| compound | symmetry | method | result |
|---|---|---|---|
| Pb4SeSTe2 | P2/m | DFT-PBEsol | cell volume 240.6 Å³; number of atoms in the cell 8 |
| ZnSnAs2 | P-4m2 | PET-OMat-S (machine-learned potential) | cell volume (4 atoms) 105.2 Å³ |
| LuCu2 | P6/mmm | DFT-PBE | cell volume 52.59 Å³; number of formula units Z 1; volume per atom 17.53 Å³ |
| TiAu4 | I4/m | DFT (LDA) | cell volume 161.8 Å³; number of atoms in the cell 10; volume per atom 16.18 Å³ |
| B2 AuZn | Pm-3m | DFT-PBEsol | cell volume (Z = 1) 30.49 Å³; volume per atom 15.25 Å³ |
| InAlS3 | Cm | PBE+D3(BJ) | cell volume (Z = 2) 206.1 Å³ |
| HgIn14Ge6S28 | P-1 | r2SCANh | cell volume 1131 Å³; number of atoms in the cell 49 |
| RbLaS2 | R-3m | DFT (LDA) | cell volume (hexagonal axes) 344.5 Å³; number of atoms in the cell 12 |